Compound; Symmetry; Functional; Volume [Å³ per atom]
tetragonal Cu1 Rh2 Te1; I4/mmm, no. 139; r2SCAN; 15.0